Crystal; Symmetry; Functional; Result
Sc6Hf2Zr; P-6m2; DFT-r2SCAN; "energy above hull 46 meV/atom; cohesive energy 4.69 eV/atom; states at Fermi level 0.95 per eV per atom; unenhanced Sommerfeld coefficient 20.25 mJ/(mol K²); density 5.48 g/cm³; formation energy with spin-orbit coupling 0.037 eV/atom"
EuBe₂P₂ (europium beryllium phosphide); P3̄m1; DFT-r2SCAN; "energy above hull 0.0 meV/atom; cohesive energy 4.16 eV/atom; states at Fermi level 0.21 per eV per atom; unenhanced Sommerfeld coefficient 2.50 mJ/(mol K²); density 4.63 g/cm³"
Rh2AgSi; P4/mmm; DFT-r2SCAN; "energy above hull 80 meV/atom; cohesive energy 5.09 eV/atom; states at Fermi level 0.46 per eV per atom; unenhanced Sommerfeld coefficient 4.32 mJ/(mol K²); density 10.09 g/cm³"
MgTaPt2; P4/mmm; DFT-r2SCAN; "energy above hull 0.0 meV/atom; cohesive energy 6.06 eV/atom; states at Fermi level 0.34 per eV per atom; unenhanced Sommerfeld coefficient 3.16 mJ/(mol K²); density 15.62 g/cm³; formation energy with spin-orbit coupling -0.780 eV/atom"
La-Ni-Zn-Sn compound La₂Ni₃ZnSn₄; P4̄m2; DFT-r2SCAN; "energy above hull 34 meV/atom; cohesive energy 4.21 eV/atom; states at Fermi level 0.46 per eV per atom; unenhanced Sommerfeld coefficient 10.8 mJ/(mol K²); density 7.92 g/cm³; formation energy with spin-orbit coupling -0.575 eV/atom"
Ba₅Au₂N₂ (barium gold nitride); C2/m; r2SCAN+rVV10; "energy above hull 60 meV/atom; cohesive energy 3.80 eV/atom; states at Fermi level 0.28 per eV per atom; unenhanced Sommerfeld coefficient 5.85 mJ/(mol K²); density 6.10 g/cm³; formation energy with spin-orbit coupling -0.644 eV/atom"
Sr₂CuZn₄Ge₃ (strontium copper zinc germanide); P4̄m2; DFT-r2SCAN; "energy above hull 47 meV/atom; cohesive energy 2.88 eV/atom; states at Fermi level 0.27 per eV per atom; unenhanced Sommerfeld coefficient 6.5 mJ/(mol K²); density 6.11 g/cm³"
Sr4BiAs2; I-42d; r2SCAN+rVV10; "energy above hull 62 meV/atom; cohesive energy 3.57 eV/atom; states at Fermi level 0.81 per eV per atom; unenhanced Sommerfeld coefficient 13.37 mJ/(mol K²); density 5.24 g/cm³; formation energy with spin-orbit coupling -1.236 eV/atom"
Ca-Ir-Zn-Sn compound Ca₂Ir₂ZnSn₃; Cm; DFT-r2SCAN; "energy above hull 15 meV/atom; cohesive energy 4.28 eV/atom; states at Fermi level 0.41 per eV per atom; unenhanced Sommerfeld coefficient 7.76 mJ/(mol K²); density 8.53 g/cm³; formation energy with spin-orbit coupling -0.564 eV/atom"
ordered Mg₀.₂₅Zn₀.₇₅; P6₃/mmc; DFT-r2SCAN; "energy above hull 50 meV/atom; cohesive energy 1.61 eV/atom; states at Fermi level 0.25 per eV per atom; unenhanced Sommerfeld coefficient 0.59 mJ/(mol K²); density 5.68 g/cm³"
Hf-Rh-Ir compound Hf₄RhIr₃; I4/mmm; DFT-r2SCAN; "energy above hull 88 meV/atom; cohesive energy 7.48 eV/atom; states at Fermi level 0.62 per eV per atom; unenhanced Sommerfeld coefficient 11.76 mJ/(mol K²); density 16.52 g/cm³; formation energy with spin-orbit coupling -0.955 eV/atom"
C₂₀H₁₂N₄NiS₈; P1̄; r2SCAN+rVV10; "energy above hull 320 meV/atom; cohesive energy 4.99 eV/atom; states at Fermi level 0.11 per eV per atom; unenhanced Sommerfeld coefficient 12.2 mJ/(mol K²); density 1.87 g/cm³"
Pt₃Bi₅Te (platinum bismuth telluride); P2/m; r2SCAN+rVV10; "energy above hull 5 meV/atom; cohesive energy 4.03 eV/atom; states at Fermi level 0.39 per eV per atom; unenhanced Sommerfeld coefficient 8.28 mJ/(mol K²); density 12.34 g/cm³; formation energy with spin-orbit coupling -0.232 eV/atom"
ordered Hf₁.₅Zr₀.₅Ni; Cmcm; DFT-r2SCAN; "energy above hull 24 meV/atom; cohesive energy 6.00 eV/atom; states at Fermi level 0.72 per eV per atom; unenhanced Sommerfeld coefficient 5.10 mJ/(mol K²); density 11.53 g/cm³; formation energy with spin-orbit coupling -0.324 eV/atom"
Cu₂AuGaSe₄ (copper gold gallium selenide); I4̄2m; DFT-r2SCAN; "energy above hull 76 meV/atom; cohesive energy 3.32 eV/atom; states at Fermi level 0.71 per eV per atom; unenhanced Sommerfeld coefficient 13.44 mJ/(mol K²); density 6.63 g/cm³; formation energy with spin-orbit coupling -0.303 eV/atom"
CaMg6In4; P-6m2; DFT-r2SCAN; "energy above hull 54 meV/atom; cohesive energy 2.18 eV/atom; states at Fermi level 0.31 per eV per atom; unenhanced Sommerfeld coefficient 8.1 mJ/(mol K²); density 3.91 g/cm³"
Mn2PdPt9; P4/mmm; DFT-r2SCAN; "energy above hull 0.0 meV/atom; cohesive energy 5.50 eV/atom; states at Fermi level 0.78 per eV per atom; unenhanced Sommerfeld coefficient 22.1 mJ/(mol K²); density 18.15 g/cm³; formation energy with spin-orbit coupling -0.344 eV/atom"
V-Ni-Rh-Ga compound VNiRhGa; F4̄3m; DFT-r2SCAN; "energy above hull 59 meV/atom; cohesive energy 4.82 eV/atom; states at Fermi level 1.03 per eV per atom; unenhanced Sommerfeld coefficient 9.72 mJ/(mol K²); density 9.05 g/cm³"
Rb₂MnMoN₄ (rubidium manganese molybdenum nitride); C2; DFT-r2SCAN; "energy above hull 57 meV/atom; cohesive energy 4.17 eV/atom; states at Fermi level 0.12 per eV per atom; unenhanced Sommerfeld coefficient 2.24 mJ/(mol K²); density 4.42 g/cm³"
Sr-La-Pd compound SrLa₂Pd₂; P4/mbm; DFT-r2SCAN; "energy above hull 84 meV/atom; cohesive energy 4.16 eV/atom; states at Fermi level 0.80 per eV per atom; unenhanced Sommerfeld coefficient 9.45 mJ/(mol K²); density 6.77 g/cm³"
CsCo2Se3; Cmcm; r2SCAN+rVV10; "energy above hull 37 meV/atom; cohesive energy 3.76 eV/atom; states at Fermi level 0.19 per eV per atom; unenhanced Sommerfeld coefficient 2.64 mJ/(mol K²); density 5.10 g/cm³"
Sr2EuCu2RuO8; P4/mmm; DFT-r2SCAN; "energy above hull 5 meV/atom; cohesive energy 5.06 eV/atom; states at Fermi level 0.04 per eV per atom; unenhanced Sommerfeld coefficient 1.4 mJ/(mol K²); density 6.64 g/cm³"
Y-Mg-Ru compound Y₂MgRu₂; Immm; DFT-r2SCAN; "energy above hull 20 meV/atom; cohesive energy 4.77 eV/atom; states at Fermi level 0.69 per eV per atom; unenhanced Sommerfeld coefficient 8.10 mJ/(mol K²); density 6.36 g/cm³"
Nb-Rh compound Nb₅Rh; Cmmm; DFT-r2SCAN; "energy above hull 25 meV/atom; cohesive energy 6.46 eV/atom; states at Fermi level 0.78 per eV per atom; unenhanced Sommerfeld coefficient 11.10 mJ/(mol K²); density 9.14 g/cm³"